DFT results

Sr3In2P4 in Pnnm, No. 58, temperature: 600, bands: hse06, carriers: electrons, doping: 19 by perturbation theory (r2SCAN) → ε_inf specified in the AMSET settings 8.5
Cu2TiSe3 in Pmmn, temperature: 600, bands: hse06, carriers: holes, doping: 19 by perturbation theory (r2SCAN) → ε_inf specified in the AMSET settings 8.7